First-principles data

When CaPd3B (Cmcm) is calculated with DFT-r2SCAN, the ε_2^inter(0.5 eV) is 45, the ε_2^inter(0.75 eV) is 32, the ε_2^inter(1 eV) is 22, the ε_2^inter(1.25 eV) is 14, the ε_2^inter(1.5 eV) is 14 and the ε_2^inter(2 eV) is 23. We ran r2SCAN+U on a random mixed crystal of NiWₓMo₁₋ₓO₄ (x = 0.875) (P2/c) and found that its ΔH_f is -1.92 eV/atom. We ran r2SCAN+rVV10 on rhombohedral Ba₂TeSe(213̄4) surface (R3̄m) (Ba₂TeSe-terminated, with Ba₂TeSe beneath) and found that its surface energy γ is 0.59 J/m2. When an ultrathin sheet of hexagonal Ag₂BrI (P6₃mc) (3-layer) is calculated with PBE0@PBE (remark: doubtful), the surface IP is 7.22 eV. We ran DFT-HSE06 on triclinic Os₂AlInO₈ (P1̄) (remark: doubtful) and found that its ΔH_f is -1.48 eV/atom. We ran r2SCAN+rVV10 on C9H13ClNO2P (P-1) and found that its minimum C–H interatomic distance is 1.08 Å, its C–C nearest-neighbor distance is 1.38 Å, its minimum C–O interatomic distance is 1.40 Å, its minimum C–N interatomic distance is 1.46 Å, its minimum P–O interatomic distance is 1.47 Å and its minimum P–Cl interatomic distance is 2.06 Å. We ran DFT-r2SCAN on Pd8Zn2In (C2/m) and found that its ε′(633 nm) is -8.5 and its Im(ε) at 633 nm is 19. When HfNbC2 (R-3m) (spin-orbit: if heavy) is calculated with the Boltzmann equation for a metal (r2SCAN, scaled by Ziman's formula, with PBEsol's spin-orbit correction), the phonon contribution to the resistivity at 77 K from Ziman's formula with the r2SCAN functional and any spin-orbit coupling (SOC) correction is 2.20 micro-ohm cm. When orthorhombic NbPd₄Pt (Cmmm) is calculated with DFT-r2SCAN, the elastic modulus c44 is 89.5 GPa, the elastic modulus c55 is 111 GPa and the elastic modulus c66 is 101 GPa. When tetragonal BaPd₄Tl₂ (I4/mcm) is calculated with r2SCAN, with independent particles, the k_film(193 nm) is 1.46 and the film refractive index at 193 nm is 1.30. When CaAu2F8 (P4/mcc) is calculated with DFT-r2SCAN, the principal component of the electric field gradient at the calcium site is 0.77 ×10²¹ V/m², the EFG asymmetry parameter η at the Ca site is 0.00, the absolute value of eQV_zz/h at the calcium nucleus is 0.762 MHz, the highest nuclear quadrupole resonance frequency of calcium is 0.163 MHz, the principal component of the electric field gradient at the fluorine site is 22.1 ×10²¹ V/m² and the EFG asymmetry parameter η at the F site is 0.07. When orthorhombic EuGa₂ (Imma) is calculated with DFT-r2SCAN, the europium 5d density of states at the Fermi energy per eV per europium atom is 0.58, the europium 4f density of states at the Fermi energy per eV per europium atom is 0.38, the gallium 4s density of states at the Fermi energy per eV per gallium atom is 0.031 and the gallium 4p density of states at the Fermi energy per eV per gallium atom is 0.20.